With r²SCAN+SOC, we obtain for p-type conduction in Ba8Bi4H2O (space group No. 139) (remark: The undoped crystal's own electrons and holes change the coefficient by 10 μV/K or more up to 10¹⁸ per cm³ at 600 K and up to 10¹⁹ at 900 K, and the second set's often at heavier doping and lower temperature too. Those values hang on the gap, and on giving electrons and holes the same relaxation time. r2SCAN usually makes a gap too narrow) a S at carrier concentration 1e+18 cm⁻³ and T = 600 K of 282 μV K⁻¹, a S at carrier concentration 1e+19 cm⁻³ and T = 600 K of 248 μV K⁻¹ and a S at carrier concentration 1e+20 cm⁻³ and T = 600 K of 97 μV K⁻¹.

With HSE06+SOC, we obtain for p-type conduction in Sr3Sc(BO3)3 (space group No. 148) (remark: The holes are so heavy that they may hop rather than move in bands, which the calculation assumes) a S at carrier concentration 1e+18 cm⁻³ and T = 600 K of 810 μV K⁻¹, a S at carrier concentration 1e+19 cm⁻³ and T = 600 K of 612 μV K⁻¹, a S at carrier concentration 1e+20 cm⁻³ and T = 600 K of 413 μV K⁻¹ and a S at carrier concentration 1e+21 cm⁻³ and T = 600 K of 212 μV K⁻¹.

Calculations on p-type conduction in CaGa2As2 (space group No. 194) with r²SCAN+SOC (remark: The undoped crystal's own electrons and holes change the coefficient by 10 μV/K or more up to 10¹⁸ per cm³ at 600 K and up to 10¹⁹ at 900 K, and the second set's often at heavier doping and lower temperature too. Those values hang on the gap, and on giving electrons and holes the same relaxation time. r2SCAN usually makes a gap too narrow. HSE06 gives these bands a gap of 0.47 eV) yield a S at carrier concentration 1e+18 cm⁻³ and T = 600 K of 147 μV K⁻¹, a S at carrier concentration 1e+19 cm⁻³ and T = 600 K of 181 μV K⁻¹ and a S at carrier concentration 1e+20 cm⁻³ and T = 600 K of 67 μV K⁻¹.

With r²SCAN+SOC, we obtain for electrons in CsBe2(BO3)F2 (space group R32) a S at carrier concentration 1e+18 cm⁻³ and T = 600 K of -498 μV K⁻¹, a S at carrier concentration 1e+19 cm⁻³ and T = 600 K of -302 μV K⁻¹ and a S at carrier concentration 1e+20 cm⁻³ and T = 600 K of -127 μV K⁻¹.

With HSE06+SOC, we obtain for mobile electrons in AgBiW2O8 (space group No. 12) a S at carrier concentration 1e+18 cm⁻³ and T = 600 K of -652 μV K⁻¹, a S at carrier concentration 1e+19 cm⁻³ and T = 600 K of -454 μV K⁻¹, a S at carrier concentration 1e+20 cm⁻³ and T = 600 K of -258 μV K⁻¹ and a S at carrier concentration 1e+21 cm⁻³ and T = 600 K of -85 μV K⁻¹.

With r²SCAN+SOC, we obtain for holes in Ba4PtO6 (space group R-3c) a S at carrier concentration 1e+18 cm⁻³ and T = 600 K of 714 μV K⁻¹, a S at carrier concentration 1e+19 cm⁻³ and T = 600 K of 516 μV K⁻¹, a S at carrier concentration 1e+20 cm⁻³ and T = 600 K of 320 μV K⁻¹ and a S at carrier concentration 1e+21 cm⁻³ and T = 600 K of 135 μV K⁻¹.

Calculations on mobile electrons in Sn6SiO8 (space group No. 186) with HSE06+SOC yield a S at carrier concentration 1e+18 cm⁻³ and T = 600 K of -600 μV K⁻¹, a S at carrier concentration 1e+19 cm⁻³ and T = 600 K of -402 μV K⁻¹, a S at carrier concentration 1e+20 cm⁻³ and T = 600 K of -213 μV K⁻¹ and a S at carrier concentration 1e+21 cm⁻³ and T = 600 K of -49 μV K⁻¹.

With HSE06+SOC, we obtain for mobile electrons in CdZnSe2 (space group No. 160) a S at carrier concentration 1e+18 cm⁻³ and T = 600 K of -319 μV K⁻¹, a S at carrier concentration 1e+19 cm⁻³ and T = 600 K of -142 μV K⁻¹ and a S at carrier concentration 1e+20 cm⁻³ and T = 600 K of -43 μV K⁻¹.

With r²SCAN+SOC, we obtain for p-type conduction in CdBeSe2 (space group No. 33) a S at carrier concentration 1e+18 cm⁻³ and T = 600 K of 596 μV K⁻¹, a S at carrier concentration 1e+19 cm⁻³ and T = 600 K of 400 μV K⁻¹, a S at carrier concentration 1e+20 cm⁻³ and T = 600 K of 217 μV K⁻¹ and a S at carrier concentration 1e+21 cm⁻³ and T = 600 K of 76 μV K⁻¹.

With HSE06, we obtain for holes in Hf7ZrO16 (space group P-1) a S at carrier concentration 1e+18 cm⁻³ and T = 600 K of 738 μV K⁻¹, a S at carrier concentration 1e+19 cm⁻³ and T = 600 K of 540 μV K⁻¹, a S at carrier concentration 1e+20 cm⁻³ and T = 600 K of 342 μV K⁻¹ and a S at carrier concentration 1e+21 cm⁻³ and T = 600 K of 144 μV K⁻¹.

With r²SCAN+SOC, we obtain for holes in Tl3SbS3 (space group R3m) (remark: The undoped crystal's own electrons and holes change the coefficient by 10 μV/K or more up to 10¹⁸ per cm³ at 900 K, and the second set's often at heavier doping and lower temperature too. Those values hang on the gap, and on giving electrons and holes the same relaxation time. r2SCAN usually makes a gap too narrow. HSE06 gives these bands a gap of 1.58 eV) a S at carrier concentration 1e+18 cm⁻³ and T = 600 K of 677 μV K⁻¹, a S at carrier concentration 1e+19 cm⁻³ and T = 600 K of 480 μV K⁻¹, a S at carrier concentration 1e+20 cm⁻³ and T = 600 K of 291 μV K⁻¹ and a S at carrier concentration 1e+21 cm⁻³ and T = 600 K of 145 μV K⁻¹.

Calculations on p-type conduction in BaSr2MgSi2O8 (space group No. 164) with r²SCAN+SOC yield a S at carrier concentration 1e+18 cm⁻³ and T = 600 K of 824 μV K⁻¹, a S at carrier concentration 1e+19 cm⁻³ and T = 600 K of 626 μV K⁻¹, a S at carrier concentration 1e+20 cm⁻³ and T = 600 K of 427 μV K⁻¹ and a S at carrier concentration 1e+21 cm⁻³ and T = 600 K of 232 μV K⁻¹.

Calculations on electrons in CsNaS (space group P4/nmm) with HSE06+SOC yield a S at carrier concentration 1e+18 cm⁻³ and T = 600 K of -548 μV K⁻¹, a S at carrier concentration 1e+19 cm⁻³ and T = 600 K of -354 μV K⁻¹, a S at carrier concentration 1e+20 cm⁻³ and T = 600 K of -179 μV K⁻¹ and a S at carrier concentration 1e+21 cm⁻³ and T = 600 K of -47 μV K⁻¹.

With HSE06+SOC, we obtain for mobile electrons in hexagonal CuS a S at carrier concentration 1e+18 cm⁻³ and T = 600 K of 9 μV K⁻¹, a S at carrier concentration 1e+19 cm⁻³ and T = 600 K of 9 μV K⁻¹ and a S at carrier concentration 1e+21 cm⁻³ and T = 600 K of 13 μV K⁻¹.

Calculations on p-type conduction in NaLi5Sn4 (space group No. 160) with r²SCAN+SOC (remark: The undoped crystal's own electrons and holes change the coefficient by 10 μV/K or more up to 10²¹ per cm³ at 300 K, up to 10²¹ at 600 K and up to 10²¹ at 900 K, and the second set's often at heavier doping and lower temperature too. Those values, of which some even have their sign reversed, hang on the overlap, and on giving electrons and holes the same relaxation time. r2SCAN can close a real gap. HSE06 gives these bands no gap) yield a S at carrier concentration 1e+18 cm⁻³ and T = 600 K of -20 μV K⁻¹, a S at carrier concentration 1e+19 cm⁻³ and T = 600 K of -20 μV K⁻¹, a S at carrier concentration 1e+20 cm⁻³ and T = 600 K of -20 μV K⁻¹ and a S at carrier concentration 1e+21 cm⁻³ and T = 600 K of -17 μV K⁻¹.

Calculations on mobile electrons in LaInSe2 (space group No. 38) with HSE06+SOC yield a S at carrier concentration 1e+18 cm⁻³ and T = 600 K of -62 μV K⁻¹, a S at carrier concentration 1e+19 cm⁻³ and T = 600 K of -346 μV K⁻¹, a S at carrier concentration 1e+20 cm⁻³ and T = 600 K of -200 μV K⁻¹ and a S at carrier concentration 1e+21 cm⁻³ and T = 600 K of -63 μV K⁻¹.

With HSE06+SOC, we obtain for mobile electrons in Zn3SeS2 (space group No. 9) a S at carrier concentration 1e+18 cm⁻³ and T = 600 K of -364 μV K⁻¹, a S at carrier concentration 1e+19 cm⁻³ and T = 600 K of -178 μV K⁻¹ and a S at carrier concentration 1e+20 cm⁻³ and T = 600 K of -54 μV K⁻¹.

Calculations on mobile electrons in Y2TeS2 (space group No. 71) with HSE06+SOC yield a S at carrier concentration 1e+18 cm⁻³ and T = 600 K of -614 μV K⁻¹, a S at carrier concentration 1e+19 cm⁻³ and T = 600 K of -417 μV K⁻¹, a S at carrier concentration 1e+20 cm⁻³ and T = 600 K of -235 μV K⁻¹ and a S at carrier concentration 1e+21 cm⁻³ and T = 600 K of -100 μV K⁻¹.

With HSE06+SOC, we obtain for mobile electrons in Ca2N2F (space group No. 15) a S at carrier concentration 1e+18 cm⁻³ and T = 600 K of 1 μV K⁻¹, a S at carrier concentration 1e+19 cm⁻³ and T = 600 K of 1 μV K⁻¹, a S at carrier concentration 1e+20 cm⁻³ and T = 600 K of 1 μV K⁻¹ and a S at carrier concentration 1e+21 cm⁻³ and T = 600 K of 2 μV K⁻¹.

With r²SCAN+SOC, we obtain for mobile electrons in Yb4As2O (space group No. 139) (remark: The undoped crystal's own electrons and holes change the coefficient by 10 μV/K or more up to 10²⁰ per cm³ at 300 K, up to 10²¹ at 600 K and up to 10²¹ at 900 K, and the second set's often at heavier doping and lower temperature too. Those values hang on the overlap, and on giving electrons and holes the same relaxation time. r2SCAN can close a real gap) a S at carrier concentration 1e+18 cm⁻³ and T = 600 K of -114 μV K⁻¹, a S at carrier concentration 1e+19 cm⁻³ and T = 600 K of -114 μV K⁻¹, a S at carrier concentration 1e+20 cm⁻³ and T = 600 K of -113 μV K⁻¹ and a S at carrier concentration 1e+21 cm⁻³ and T = 600 K of -96 μV K⁻¹.

Calculations on electrons in MoO3 (space group P4/nmm) with r²SCAN+SOC (remark: The undoped crystal's own electrons and holes change the coefficient by 10 μV/K or more up to 10¹⁹ per cm³ at 300 K, up to 10²⁰ at 600 K and up to 10²⁰ at 900 K, and the second set's often at heavier doping and lower temperature too. Those values hang on the gap, and on giving electrons and holes the same relaxation time. r2SCAN usually makes a gap too narrow. HSE06 gives these bands a gap of 0.82 eV) yield a S at carrier concentration 1e+18 cm⁻³ and T = 600 K of -123 μV K⁻¹, a S at carrier concentration 1e+19 cm⁻³ and T = 600 K of -128 μV K⁻¹, a S at carrier concentration 1e+20 cm⁻³ and T = 600 K of -128 μV K⁻¹ and a S at carrier concentration 1e+21 cm⁻³ and T = 600 K of -26 μV K⁻¹.

With r²SCAN+SOC, we obtain for p-type conduction in Pd2In2O7 pyrochlore a S at carrier concentration 1e+18 cm⁻³ and T = 600 K of 798 μV K⁻¹, a S at carrier concentration 1e+19 cm⁻³ and T = 600 K of 600 μV K⁻¹, a S at carrier concentration 1e+20 cm⁻³ and T = 600 K of 403 μV K⁻¹ and a S at carrier concentration 1e+21 cm⁻³ and T = 600 K of 218 μV K⁻¹.

With r²SCAN+SOC, we obtain for p-type conduction in Li8Pb3 (space group No. 166) (remark: The undoped crystal's own electrons and holes change the coefficient by 10 μV/K or more up to 10²⁰ per cm³ at 300 K, up to 10²¹ at 600 K and up to 10²¹ at 900 K, and the second set's often at heavier doping and lower temperature too. Those values hang on the overlap, and on giving electrons and holes the same relaxation time. r2SCAN can close a real gap. HSE06 gives these bands no gap) a S at carrier concentration 1e+18 cm⁻³ and T = 600 K of 4 μV K⁻¹, a S at carrier concentration 1e+19 cm⁻³ and T = 600 K of 4 μV K⁻¹, a S at carrier concentration 1e+20 cm⁻³ and T = 600 K of 4 μV K⁻¹ and a S at carrier concentration 1e+21 cm⁻³ and T = 600 K of 3 μV K⁻¹.

Calculations on holes in Ca2(CO3)F2 (space group Pbcn) with HSE06+SOC (remark: The holes are so heavy that they may hop rather than move in bands, which the calculation assumes) yield a S at carrier concentration 1e+18 cm⁻³ and T = 600 K of 870 μV K⁻¹, a S at carrier concentration 1e+19 cm⁻³ and T = 600 K of 672 μV K⁻¹, a S at carrier concentration 1e+20 cm⁻³ and T = 600 K of 473 μV K⁻¹ and a S at carrier concentration 1e+21 cm⁻³ and T = 600 K of 272 μV K⁻¹.